Computed values

orthorhombic Mg2ZrTiO6 [Amm2, orthorhombic] by RPBE => unit cell volume 288.3 Å³, number of atoms in the cell 20, volume per atom 14.42 Å³
trigonal Zr4Sb2AsP [P-3m1, trigonal] by PET-MAD-S 1.6 (machine-learned potential) => unit-cell volume 175.2 Å³, number of formula units Z 1, volume per atom 21.90 Å³
monoclinic SnCSi6 [Pm, monoclinic] by DFT (PBEsol) => unit cell volume (Z = 1) 146.9 Å³
RuCo3Si8 [Cmmm] by DFT (PBE) => unit cell volume (24 atoms) 321.5 Å³
tetragonal TaNbRh4Al6 [I4/mmm, tetragonal] by rev-vdW-DF2 => unit cell volume 348.9 Å³, number of formula units Z 2, volume per atom 14.54 Å³
SrPbW2O8 [I-4] by r2SCAN+rVV10 => cell volume V (Z = 2) 350.4 Å³
AuInSe2 [P3m1] by DFT (PBE) => volume of the unit cell (4 atoms) 118.8 Å³
danburite (CaSi2B2O8) by r2SCAN0 => conventional cell volume 537.7 Å³, number of formula units Z 4
Nd2Tb4O8(O2) [C2/m] by DFT (r2SCAN) => unit cell volume 451.5 Å³, number of atoms in the cell 32
monoclinic MgZn2HgTe4 [Pm, monoclinic] by PET-OMat-S (machine-learned potential) => volume of the conventional unit cell 260.3 Å³, number of formula units Z 1
hexagonal SiIn [P6_3mc, hexagonal] by PET-MAD-S 1.6 (machine-learned potential) => unit cell volume (4 atoms) 107.3 Å³, volume per atom 26.81 Å³
monoclinic ZnCd3S2Se2 [Pm, monoclinic] by DFT (PBE) => cell volume V 210.4 Å³, number of atoms in the cell 8, volume per atom 26.30 Å³